When Ge2SrTeY2 in Pmmn is calculated with DFT (r2SCAN), the total magnetic moment per formula unit is 0.00 μB.

When NaNdS2 in R-3m is calculated with DFT (r2SCAN) (remark: 4f moments left out), the total magnetic moment per formula unit is 0.00 μB.

When Cr4ZrN5 in P63/mmc is calculated with DFT (r2SCAN), the total magnetic moment per formula unit is 0.00 μB.

When Mg3RhFeO6 in C2/c is calculated with DFT (r2SCAN), the total magnetic moment per formula unit is 0.00 μB.

We ran DFT (r2SCAN) on NaRh2H2 in I4/mmm (remark: the magnetic order is undecided) and found that its total magnetic moment per formula unit is 0.00 μB.

When B3Na3O16Si5 in P21 is calculated with DFT (r2SCAN), the total magnetic moment per formula unit is 0.00 μB.

We ran DFT (r2SCAN) on BaCu2Si2 in I4/mmm and found that its total magnetic moment per formula unit is 0.00 μB.

We ran DFT (r2SCAN) on Fe2La6Zn in Immm and found that its total magnetic moment per formula unit is 0.16 μB.

We ran r²SCAN+U on Cl5LiNp in C2/c and found that its total magnetic moment per formula unit is 3.00 μB.

When BCNd2 in C2/m is calculated with r²SCAN+D4 (remark: 4f moments left out), the total magnetic moment per formula unit is 0.00 μB.

We ran DFT (r2SCAN) on Br6Na3Sc in P21/c and found that its total magnetic moment per formula unit is 0.00 μB.

When Ag2Na2NpSe4 in C2/m is calculated with DFT (r2SCAN), the total magnetic moment per formula unit is 0.00 μB.

When X1-O5SiY2 is calculated with hybrid DFT (HSE06), the total magnetic moment per formula unit is 0.00 μB.

We ran DFT (r2SCAN) on Au3Lu in I4/mmm and found that its total magnetic moment per formula unit is 0.00 μB.

When Sr2Ge2Si in C2/m is calculated with DFT (r2SCAN), the total magnetic moment per formula unit is 0.00 μB.

When CH2CoO3 in R-3 is calculated with r²SCAN+U+rVV10, the total magnetic moment per formula unit is 1.00 μB.

When Ba5Cu4Pd4 in Pmma is calculated with r²SCAN+rVV10, the total magnetic moment per formula unit is 0.00 μB.

We ran r²SCAN+U+rVV10 on Cl4Cs2I2V in Immm and found that its total magnetic moment per formula unit is 1.00 μB.

When BaP3ScSi in Cmcm is calculated with r²SCAN+rVV10, the total magnetic moment per formula unit is 0.00 μB.

When Mo7Cr in R-3m is calculated with DFT (r2SCAN), the total magnetic moment per formula unit is 0.00 μB.

When AsCeNi in P63/mmc is calculated with DFT-PBEsol, the total magnetic moment per formula unit is 0.76 μB.

We ran DFT (r2SCAN) on langasite-type Ga2Ge4O14Sr3 and found that its total magnetic moment per formula unit is 0.00 μB.

We ran RPBE on L12 Rh3Ta in Pm-3m and found that its total magnetic moment per formula unit is 0.00 μB.

When CuLi3Na2O4 in C2/m is calculated with DFT (r2SCAN), the total magnetic moment per formula unit is 0.00 μB.